formula, symmetry, experiment, theory, Cv(50 K) [J/(mol K)], Cv(100 K) [J/(mol K)], Cv(200 K) [J/(mol K)], Cv(298 K) [J/(mol K)], Cv(600 K) [J/(mol K)], Cv(1000 K) [J/(mol K)]
AgMg2GaSe4, #121, -, r2SCAN+rVV10, 69.6, 125.6, 172.8, 186.4, 196.0, 198.4
EuB4O7 (europium(II) tetraborate), #31, -, r²SCAN, 17, 44, 102, 154, 240, 275
La3Sn7, #65, -, r²SCAN, 144, 213, 239, 245, 248, 249
Rb2MnF6, P63mc, -, r2SCAN+U, 64.8, 111.6, 163.8, 189.0, 214.2, 220.5
HfNi5, F-43m, -, r²SCAN, 36.6, 87.6, 126.6, 138.6, 146.4, 148.8
sulvanite-type copper vanadium selenide (Cu3VSe4), -, -, r²SCAN, 58.4, 122.4, 172.0, 185.6, 196.0, 198.4
Ti4SiN3, #194, -, r²SCAN, 11.2, 51.2, 117.6, 152.0, 185.6, 194.4
MgCdTe2, Pmc21, -, r2SCAN+rVV10, 45.6, 72.8, 90.8, 95.6, 98.8, 99.2
Pt2IrO6, #12, -, r2SCAN+rVV10, 22.5, 53.1, 114.3, 157.5, 203.4, 216.9
Ti2AlC, R3m, "Ti2AlC (P63/mmc): heat capacity 78 J/(mol K) (ceramic, 298 K)", r²SCAN, 6.0, 29.2, 62.0, 77.6, 92.8, 97.2
SrBr2, P4/n, heat capacity 18.01 cal/(mol K) (298 K), r2SCAN+rVV10, 40.8, 62.7, 71.4, 73.2, 74.4, 74.7
CoO2 (cobalt dioxide), #12, -, r2SCAN+U+rVV10, 3.9, 12.3, 34.2, 50.1, 67.2, 72.0
CuCdCl4·4H2O, P-1, -, r2SCAN+rVV10, 74, 155, 234, 275, 335, 373
MgHg3Te4, #121, -, r2SCAN+rVV10, 111.2, 160.8, 187.2, 193.6, 198.4, 199.2
Nd3Au3Sb4, #220, -, r2SCAN+rVV10, 127, 205, 237, 244, 248, 249
ZrSe2 (zirconium diselenide), #11, -, r²SCAN, 23.1, 50.1, 66.9, 71.1, 73.8, 74.4
RbKNa2S2, #99, -, r2SCAN+rVV10, 52.2, 103.2, 134.4, 142.8, 147.6, 148.8
Fr2CaH4, #139, -, r²SCAN, 51.1, 68.6, 96.6, 120.4, 154.0, 166.6
Bi2Sn2Te5, #164, -, r2SCAN+rVV10, 139.5, 195.3, 216.9, 220.5, 223.2, 224.1
Rb3Mn2Br2Cl5, #139, -, r2SCAN+U+rVV10, 148, 233, 278, 289, 296, 299
CsRb4K3I8, R-3m, -, r2SCAN+rVV10, 293, 366, 390, 395, 398, 398
LaCu3S3, #148, -, r²SCAN, 58.8, 111.3, 151.9, 163.1, 171.5, 173.6
Zn3Se2S, Cc, -, r²SCAN, 44.4, 91.8, 129.0, 139.8, 147.0, 148.8
La2OSe2, #14, -, r²SCAN, 43.0, 82.5, 109.0, 117.0, 122.5, 124.0